formula; space group; functional; shear modulus [GPa]; Young's modulus [GPa]; Poisson ratio; density [g/cm³]; hydrostatic bulk modulus [GPa]; universal anisotropy index
Cl10 Sc7; C2/m; r2SCAN meta-GGA; 13.4; 32.6; 0.22; 2.67; 16.0; 2.4